- cesium silver scandium iodide (Cs2AgScI6) (space group Fm-3m): r2SCAN+rVV10 nearest neighbours (Sc–I) 2.88 Å, nearest neighbours (Ag–I) 2.99 Å, nearest neighbours (Cs–I) 4.15 Å
- strontium cadmium tantalum oxide (Sr3CdTa2O9) (space group C2): r²SCAN distance to the next valence band 0.11 eV
- Sr4RuO6 (space group R-3c): r²SCAN energy of formation -2.58 eV/atom
- InB3N4 (space group Cm): OFR2 mean electron mass 0.35 m_e
- barium silver silicide (Ba2AgSi) (space group R3m): HSE06 lowest optical phonon at the zone centre (negative if imaginary) 60.15 cm⁻¹
- TaNb6Mo (space group Cmmm): r²SCAN reflectance (450 nm) 57 %, reflectance (550 nm) 56 %, reflectance (633 nm) 57 %, reflectance (650 nm) 57 %
- zinc molybdenum oxide (ZnMoO4) (space group C2/c): r2SCAN+rVV10 mean Bader charge (Zn) 1.44 e, mean Bader charge (Mo) 2.81 e, mean Bader charge (O) -1.06 e
- lanthanum zinc aluminum sulfide (La3ZnAlS7) (space group P6_3): r²SCAN energy above hull 7 meV/atom, cohesive energy 5.15 eV/atom, density 4.35 g/cm³
- lithium oxide (Li2O) (space group P4_2/mnm), ε_[100] = -1.5%, uniaxial: vdW-DF-C09 calculated band gap 3.36 eV; vs measured: unstrained Li2O (Fm-3m): band gap 8.0 eV (single crystal)
- amorphous Al65B35 oxynitride with 42% N: r²SCAN (remark: a learned potential made the glass) static dielectric constant 7.99
- Nd2NCl2F (space group Ibam): r2SCAN shifted to the HSE06 gap refractive index at long wavelengths 2.08, electronic permittivity 4.32, refractive index at 589 nm 2.13, birefringence at long wavelengths 0.081, birefringence at 589 nm 0.095, Abbe number 27
- hafnium tungsten nitride (HfWN2) (space group P-6), under biaxial strain of +0.8% in the (10-10) plane: sX-LDA density of states within about 0.4 eV of the Fermi level 0.141 states/eV per atom